Computed values

Task: estimate the DFT (r2SCAN) result for Sc2NiAu (space group Fm-3m).
Answer: volume 17.6 Å³ per atom

Task: estimate the DFT (r2SCAN) result for CdBeSe2 (space group I-42d).
Answer: powder d 13.0 pm/V, largest d with pump and harmonic polarised alike 17.7 pm/V and Miller ratio 0.095 pm/V

Q: What does r2SCAN+SOC give for electrons in the conduction band of C8H6CdClN3O3S (space group P21) (remark: The electrons are so heavy that they may hop rather than move in bands, which the calculation assumes)?
A: The Seebeck coefficient at 300 K (doping 1e+18 per cm³) is -765 μV/K, the Seebeck coefficient at 300 K (doping 1e+19 per cm³) is -566 μV/K, the Seebeck coefficient at 300 K (doping 1e+20 per cm³) is -368 μV/K and the Seebeck coefficient at 300 K (doping 1e+21 per cm³) is -164 μV/K.

Q: What does r2SCAN+rVV10 give for Ba2SmUS6 (space group P21/c) (remark: 4f levels left out)?
A: The energy above hull is 0.0 meV/atom, the density is 5.10 g/cm³ and the net moment without 4f moments is 0.00 μB per formula unit.

Task: estimate the r2SCAN+rVV10 result for La2MgCoTe (space group P4/mmm).
Answer: states at the Fermi level 0.45 per eV per atom

Task: estimate the DFT (PBEsol) result for LuSc3C3 (space group Cc).
Answer: energy of formation -0.51 eV per atom

Task: estimate the HSE06+SOC result for hole carriers in MgSn2F6 (space group P21/c).
Answer: highest power factor over relaxation time (300 K) 18 ×10¹⁰ W/(m K² s), highest power factor over relaxation time (600 K) 23 ×10¹⁰ W/(m K² s) and highest power factor over relaxation time (900 K) 22 ×10¹⁰ W/(m K² s)

Task: estimate the r2SCAN+SOC result for Ag2SiTe2Se (space group Cmc21) (remark: The undoped crystal's own electrons and holes change the coefficient by 10 μV/K or more up to 10¹⁸ per cm³ at 600 K and up to 10¹⁹ at 900 K, and the second set's often at heavier doping and lower temperature too. Those values hang on the gap, and on giving electrons and holes the same relaxation time. r2SCAN usually makes a gap too narrow. HSE06 gives these bands a gap of 1.03 eV).
Answer: undoped carriers of each sign (600 K) 5.6e+16 per cm³ and undoped carriers of each sign (900 K) 1.3e+18 per cm³